formula & space group & functional & remark & result \\
\hline
Br₃CsMn & P6₃/mmc & PBEsol+U & not the ground state & volume of the unit cell (10 atoms) 323.1 Å³ \\
Re3MnIr4 & Pmma & r²SCAN & - & cell volume V 226.6 Å³; number of formula units Z 2 \\
Ti2Zr4N3 & Cm & PET-OMAD-S (machine-learned potential) & - & volume of the conventional unit cell 257.6 Å³; number of formula units Z 2 \\
Ge₂Pd₂Sr & Fmmm & PET-MAD-S 1.6 (machine-learned potential) & - & unit cell volume (Z = 4) 398.3 Å³; volume per atom 19.92 Å³ \\
thortveitite-type In2Ge2O7 & C2/m & r²SCAN & - & unit cell volume 285.3 Å³; number of formula units Z 2 \\
half-Heusler PtSnTi & - & r²SCAN & - & unit-cell volume (12 atoms) 237.0 Å³ \\
columbite-type MgO₆V₂ & - & HSE & - & unit cell volume (36 atoms) 361.1 Å³ \\
AgCo₃Ru & R3m & GGA-PBEsol & - & cell volume V (hexagonal axes) 185.7 Å³; number of formula units Z 3 \\
MnNb₃Ta₂ & R-3m & SOGGA & - & unit cell volume (hexagonal axes, 18 atoms) 300.8 Å³ \\
Co₆Fe₅Mn₄Si₅ & I-4 & r²SCAN & - & volume of the unit cell 430.8 Å³; number of atoms in the cell 40; volume per atom 10.77 Å³ \\
GaHf₂Sb₂Zr₄ & Amm2 & PET-MAD-S 1.6 (machine-learned potential) & - & conventional cell volume 393.5 Å³; number of atoms in the cell 18 \\
SSeTi & I2₁2₁2₁ & GGA-PBEsol & - & volume of the conventional unit cell (12 atoms) 306.2 Å³ \\